{"formula": "anatase titanium dioxide", "xc": "vdW-DF-cx", "volume of the conventional unit cell (Z = 4) [Å³]": 137.0}
{"formula": "tetragonal TaRu₅Si₄", "sg": "P4/mmm", "xc": "PBEsol", "volume of the conventional unit cell [Å³]": 129.1, "number of atoms in the cell": 10}
{"formula": "monoclinic K₄H₂ClBr", "sg": "P2/m", "xc": "PBEsol", "volume of the conventional unit cell (Z = 1) [Å³]": 221.6, "volume per atom [Å³]": 27.70}
{"formula": "tetragonal Y₅AuTe₄", "sg": "I4/m", "xc": "r2SCAN+rVV10", "volume of the conventional unit cell (20 atoms) [Å³]": 573.2}
{"formula": "tetragonal CoNiSi₄", "sg": "P4/mmm", "xc": "PBE", "volume of the conventional unit cell (Z = 1) [Å³]": 77.95, "volume per atom [Å³]": 12.99}
{"formula": "Ca2AlGaN2", "sg": "P4mm", "xc": "PBEsol", "volume of the conventional unit cell [Å³]": 93.48, "number of formula units Z": 1}
{"formula": "orthorhombic Cu₂SnTe₃", "sg": "Imm2", "xc": "optPBE-vdW", "volume of the conventional unit cell (12 atoms) [Å³]": 361.8}
{"formula": "Sr2GeO4", "sg": "P21/m", "xc": "WC", "volume of the conventional unit cell [Å³]": 215.9, "number of formula units Z": 2}